Computed values

| Compound | Symmetry | Functional | Cell volume V (32 atoms) [Å³] |
|---|---|---|---|
| La5Si3 | I4/mcm | PBE+D3 | 853.1 |